Calculations on CoIn in Pm-3m with HISS (remark: doubtful) yield a unit-cell volume of 35.37 Å³ and a number of formula units Z of 1.
Calculations on BaCdTiSe4 in P21/m with MACE-MPA-0 (machine-learned potential) (remark: doubtful: it relaxed to a cell whose proportions differ from the given one's by over 8%) yield a unit-cell volume of 453.5 Å³ and a number of atoms in the cell of 14.